Simulation summary

* BaCuGe [P63/mmc, hexagonal], spin-orbit: if heavy: r2SCAN meta-GGA logarithmic mean energy of the phonons that couple in r2SCAN, with any correction for spin-orbit coupling 11.2 meV, London penetration depth without defects in r2SCAN, with any correction for spin-orbit coupling 54 nm, coherence length without defects in r2SCAN, with any correction for spin-orbit coupling 1033 nm, product of λ and the phonons' mean square energy in r2SCAN, with any correction for spin-orbit coupling 81 meV², depairing current density without defects 3 MA/cm²